Calculated properties

| compound | space group | functional | result |
|---|---|---|---|
| SrSnS2 | Pm | MS1 | cell volume V 108.9 Å³; number of formula units Z 1; volume per atom 27.23 Å³ |
| Pd3Pt5B4 | No. 8 | DFT-r2SCAN | unit cell volume (Z = 2) 311.0 Å³; volume per atom 12.96 Å³ |